Q: What does SevenNet-l3i5 (machine-learned potential) give for AlGa2PBi2 in I-4m2 (remark: without LO-TO splitting)?
A: The maximum zone-center phonon frequency (no LO-TO splitting) is 290 cm-1.

Task: estimate the r2SCAN+rVV10 result for Zr2Ni (211) on top of La2O2S (0001).
Answer: shortest interfacial contact distance 2.08 Å and interface dipole 1.83 eV